DFT results

Hf2Mn3Ga (space group P63/mmc) was studied in DFT (r2SCAN), where its cell volume (12 atoms) equals 171.9 Å³ and its volume per atom equals 14.32 Å³. the Hf-Nb-Ni compound HfNbNi2 (space group P4/nmm) was studied in DFT (r2SCAN), where its unit cell volume equals 358.6 Å³ and its number of formula units Z equals 6. Within PW91, CsCl-type ruthenium monosilicide (space group Pm-3m) is found to have a volume of the conventional unit cell (Z = 1) of 25.49 Å³. BaSrHfSnO6 (space group F-43m) was studied in MACE-MPA-0 (machine-learned potential), where its unit cell volume (Z = 4) equals 573.5 Å³. sodium niobium oxide (Na23Nb8O32) (space group P1) was studied in DFT (r2SCAN), where its unit cell volume equals 776.8 Å³ and its number of atoms in the cell equals 63. the Co-Cu compound CoCu2 (space group P-3m1) was studied in EAM (force field), where its volume of the unit cell (Z = 1) equals 34.79 Å³. Mn2Ni4GaSn (space group R-3m) was studied in DFT (r2SCAN), where its volume of the conventional unit cell (hexagonal axes) equals 307.7 Å³, its number of atoms in the cell equals 24 and its volume per atom equals 12.82 Å³. Within rMS-RPBEl, gamma-germanium(IV) nitride (space group Fd-3m) is found to have a unit cell volume (Z = 8) of 563.2 Å³. tricobalt phosphide (space group P4/nmm) was studied in DFT (r2SCAN), where its volume of the unit cell (64 atoms) equals 707.8 Å³. magnesium mercury zinc telluride (MgHg2ZnTe4) (space group P3m1) was studied in PET-OMat-S (machine-learned potential), where its volume of the conventional unit cell equals 275.7 Å³, its number of atoms in the cell equals 8 and its volume per atom equals 34.46 Å³. C40 chromium disilicide was studied in DFT-LDA, where its cell volume V equals 101.9 Å³ and its number of atoms in the cell equals 9. Within r²SCAN+rVV10, CrSiTe3 (space group P-31m) is found to have a conventional cell volume (10 atoms) of 283.1 Å³. Cd3Hg3S4Se2 (space group P3m1) was studied in MACE-MPA-0 (machine-learned potential), where its unit cell volume equals 335.5 Å³ and its number of atoms in the cell equals 12. gallium aluminum arsenide (Ga2AlAs3) (space group P3m1) was studied in DFT-LDA, where its unit cell volume (Z = 1) equals 133.5 Å³. Ag2CdSTe (space group P3m1) was studied in B3PW91, where its volume of the unit cell (Z = 1) equals 124.7 Å³. the Sc-Co-Al compound ScCoAl5 (space group P4/mmm) was studied in DFT (r2SCAN), where its cell volume (7 atoms) equals 111.6 Å³ and its volume per atom equals 15.95 Å³. cadmium zinc telluride (Cd2ZnTe3) (space group Cc) was studied in DFT (PBEsol), where its unit cell volume (Z = 4) equals 767.1 Å³. RhZnSb (space group Fm-3m) was studied in r²SCAN+rVV10, where its volume of the unit cell (Z = 32) equals 1752 Å³ and its volume per atom equals 18.25 Å³. In2AsP (space group P4/mmm) was studied in DFT-LDA, where its volume of the conventional unit cell equals 84.07 Å³ and its number of formula units Z equals 1. potassium monoxide (space group P-3m1) was studied in B3PW91, where its conventional cell volume equals 101.1 Å³, its number of formula units Z equals 1 and its volume per atom equals 33.69 Å³. Within DFT (PBEsol), the Hf-Zr-Ag compound HfZrAg8 (space group C2/m) is found to have a unit cell volume of 348.9 Å³ and a number of formula units Z of 2. copper(II) metasilicate (space group Pmma) was studied in PBE+D3(BJ) (remark: not the ground state), where its volume of the unit cell equals 114.9 Å³ and its number of formula units Z equals 2. Ruddlesden-Popper distrontium titanate (space group I4/mmm) was studied in CHGNet 0.3.0 (machine-learned potential), where its conventional cell volume (14 atoms) equals 195.7 Å³ and its volume per atom equals 13.98 Å³. Within DFT (PBE), the La-Ga-Pb compound LaGaPb (space group P63/mmc) is found to have a volume of the conventional unit cell of 170.9 Å³ and a number of atoms in the cell of 6. calcium osmium oxide (Ca15OsO16) (space group Cmmm) was studied in DFT (r2SCAN), where its conventional cell volume (128 atoms) equals 1716 Å³. Within DFT (PBEsol), TiSnSi2O8 (space group P3m1) is found to have a unit cell volume of 257.2 Å³ and a number of atoms in the cell of 12. LaRh6GaGe3 (space group P-6m2) was studied in DFT (r2SCAN), where its cell volume (Z = 1) equals 173.2 Å³. potassium scandium selenide (KScSe2) (space group P3m1) was studied in PBEsol+U, where its unit cell volume equals 111.2 Å³ and its number of atoms in the cell equals 4. Ti3W4C7 (space group R3) was studied in DFT (r2SCAN), where its unit cell volume (hexagonal axes, 42 atoms) equals 428.8 Å³ and its volume per atom equals 10.21 Å³. Within r²SCAN+rVV10, tin hypothiodiphosphate (space group Pc) is found to have a unit cell volume of 499.6 Å³, a number of formula units Z of 2 and a volume per atom of 24.98 Å³. the Sc-Al compound ScAl2 (space group P6/mmm) was studied in r²SCAN-L, where its cell volume equals 53.80 Å³ and its number of formula units Z equals 1. Ge3Si (space group P-3m1) was studied in PET-MAD-S 1.6 (machine-learned potential), where its unit cell volume equals 177.0 Å³ and its number of atoms in the cell equals 8.